We ran PET-OMat-S (machine-learned potential) on SnInAu2Ba (space group I-4m2, No. 119) and found that its GH is 16.43 GPa, its modulus of elasticity (Hill average) is 44.55 GPa, its elastic stiffness constant C11 is 76.22 GPa, its elastic stiffness constant C12 is 35.17 GPa, its elastic stiffness constant C13 is 42.39 GPa and its elastic stiffness constant C33 is 71.56 GPa. When cadmium iron oxide (CdFe2O4) (space group Imma, No. 74) is calculated with SevenNet-l3i5 (machine-learned potential), the GH is 49.55 GPa, the modulus of elasticity (Hill average) is 134.8 GPa, the Poisson's ratio (Voigt–Reuss–Hill average) is 0.360, the longitudinal wave velocity of the polycrystalline aggregate is 6.381 km/s, the speed of sound (shear waves, polycrystal) is 2.984 km/s and the θD^el is 433.5 K. We ran r2SCAN meta-GGA on SrAsP2 (space group P-1, No. 2) and found that its GH is 27.75 GPa, its modulus of elasticity (Hill average) is 69.91 GPa, its Poisson's ratio (Voigt–Reuss–Hill average) is 0.259, its longitudinal wave velocity of the polycrystalline aggregate is 4.662 km/s, its speed of sound (shear waves, polycrystal) is 2.658 km/s and its θD^el is 306.1 K. When Pt3SrB (space group P4mm, No. 99) (with the lattice vectors of CaPt3B) is calculated with PET-OMat-S (machine-learned potential), the GH is 54.10 GPa, the modulus of elasticity (Hill average) is 147.8 GPa, the elastic stiffness constant C11 is 245.0 GPa, the elastic stiffness constant C12 is 162.3 GPa, the elastic stiffness constant C13 is 149.4 GPa and the elastic stiffness constant C33 is 247.6 GPa. We ran PET-MAD-S 1.6 (machine-learned potential) on HgCsBrICl (space group P21/m, No. 11) and found that its GH is 3.46 GPa, its modulus of elasticity (Hill average) is 8.84 GPa, its highest zone-center phonon frequency of the computed cell is 235.7 cm-1, its Poisson's ratio (Voigt–Reuss–Hill average) is 0.279, its longitudinal wave velocity of the polycrystalline aggregate is 1.596 km/s and its speed of sound (shear waves, polycrystal) is 0.884 km/s. We ran GGA-PBEsol on ordered In0.2Ga0.8As0.4Sb0.6 (space group Imm2, No. 44) and found that its GH is 31.16 GPa, its modulus of elasticity (Hill average) is 78.58 GPa, its Poisson's ratio (Voigt–Reuss–Hill average) is 0.261, its empirically estimated Vickers hardness is 4.705 GPa, its longitudinal wave velocity of the polycrystalline aggregate is 4.168 km/s and its speed of sound (shear waves, polycrystal) is 2.370 km/s. When Mn4C (space group Pm-3m, No. 221) is calculated with r2SCAN meta-GGA (remark: doubtful), the GH is 44.82 GPa, the modulus of elasticity (Hill average) is 119.2 GPa, the elastic stiffness constant C11 is 145.6 GPa, the elastic stiffness constant C12 is 101.6 GPa, the Poisson's ratio (Voigt–Reuss–Hill average) is 0.329 and the longitudinal wave velocity of the polycrystalline aggregate is 5.283 km/s. When CuAsSeTe (space group R-3m, No. 166) is calculated with PET-OMat-S+D3(BJ) (machine-learned potential), the GH is 19.76 GPa, the modulus of elasticity (Hill average) is 52.36 GPa, the elastic stiffness constant C11 is 89.51 GPa, the elastic stiffness constant C12 is 46.64 GPa, the elastic stiffness constant C13 is 27.43 GPa and the elastic stiffness constant C33 is 74.13 GPa.